formula & case & theory & remark & association energy (energy released on pairing) for Fermi level at the host's own trapped hole's level [eV] \\
\hline
β-gallium sesquioxide & C–Al defect pair (C$_{O}$–Al$_{Ga}$) & hybrid DFT (HSE06) & Al_Ga–C_O(+4) has rearranged away from the named sites; C_O(+5) may not be converged & -0.47 \\